| formula | symmetry | case | functional | remark | result |
|---|---|---|---|---|---|
| Y2Ta2C3 | C2/m, no. 12 | - | r2SCAN | - | C44 89.5 GPa; C55 78.6 GPa; C66 87.4 GPa; C15 -11.5 GPa; C25 -8.5 GPa; C35 -17.5 GPa |
| Ba2In2O5 | C2/m, no. 12 | - | PBEsol | without LO-TO splitting | highest optical phonon frequency at Γ 567 1/cm |
| Zr2NiCu | P2_1/m, no. 11 | (0 0 1) surface, 11.9 Å film | PBEsol | - | E_vac − EF 3.18 eV |
| Rb2GeO2S | P-1, no. 2 | - | r2SCAN | - | hull distance 14 meV per atom; cohesive energy of the solid 3.98 eV per atom; ρ 3.62 g cm⁻³ |
| NbRh2Pd | R-3m | - | r2SCAN | - | K0 248 GPa |
| squaric acid (C4H2O4) | - | - | r2SCAN+rVV10 | - | V/N 9.3 Å³/atom |
| C5N5S3Cl | P21/c | - | r2SCAN+rVV10 | - | main component Vzz of the EFG tensor at Cl 36.4 ×10²¹ V/m²; EFG asymmetry parameter η at the Cl site 0.19; absolute value of eQV_zz/h at the chlorine nucleus 71.9 MHz; highest Cl NQR frequency 36.2 MHz |
| NH4PdCl3 | P-4m2, no. 115 | - | r2SCAN | - | N 2p orbital occupancy per atom 4.2; DOS-weighted average of E − E_VBM over occupied N 2p states -8.74 eV; H 1s orbital occupancy per atom 0.5; DOS-weighted average of E − E_VBM over occupied H 1s states -8.73 eV; Pd 4d orbital occupancy per atom 8.7; DOS-weighted average of E − E_VBM over occupied Pd 4d states -2.42 eV |
| ordered K1.5Na1.5Bi | P-4m2, no. 115 | - | r2SCAN+rVV10 | - | Debye sound velocity 1.86 km s⁻¹; maximum speed of sound in any direction 3.11 km s⁻¹; min. single-crystal sound speed (all directions) 1.36 km s⁻¹; acoustic impedance Z (polycrystal) 11.4 MRayl; minimum lattice thermal conductivity at room temperature (Cahill model) 0.34 W m⁻¹ K⁻¹ |
| HgCd2Se3 | Cc, no. 9 | - | r2SCAN+rVV10 | - | hull distance 12 meV per atom; cohesive energy of the solid 2.47 eV per atom; ρ 6.41 g cm⁻³; formation energy per atom including spin-orbit coupling -0.559 eV per atom |
| Rb2MnFeH6 | P-3m1 | - | r2SCAN | - | hull distance 0.0 meV per atom; cohesive energy of the solid 2.55 eV per atom; ρ 3.21 g cm⁻³ |
| Y2Cr3FeCo2C2 | Fmmm, no. 69 | - | r2SCAN | not the ground state; doubtful | Hill shear modulus 60.44 GPa; Young's modulus (Voigt–Reuss–Hill average) 157.4 GPa; E_mix (ref. YFe2CoC and YCr2CoC, both P4/mmm) -11.31 meV per atom; polycrystalline Poisson's ratio ν (Hill average) 0.302; longitudinal wave velocity of the polycrystalline aggregate 5.646 km s⁻¹; aggregate shear-wave velocity VS 3.006 km s⁻¹ |
| Ti2Zn3Ga3 | Pmmm | - | r2SCAN | - | average Ti Bader charge 1.21 e; average Zn Bader charge -0.31 e; average Ga Bader charge -0.50 e |
| Pr3Sn | Pm-3m, no. 221 | - | r2SCAN | - | DOS at the Fermi level (SOC included) 1.22 per eV per atom |
| LiGa(NH2)4 | P2_1, no. 4 | holes | HSE06 + SOC | - | thermoelectric power (TEP) at 900 K with doping of 1e+18 per cubic centimetre 759 μV/K; thermoelectric power (TEP) at 900 K with doping of 1e+19 per cubic centimetre 560 μV/K; thermoelectric power (TEP) at 900 K with doping of 1e+20 per cubic centimetre 363 μV/K; thermoelectric power (TEP) at 900 K with doping of 1e+21 per cubic centimetre 170 μV/K |
| C16H8Cl3Cu2N4S4Se4 | P-1, no. 2 | - | r2SCAN+rVV10 | - | E_form 0.11 eV per atom |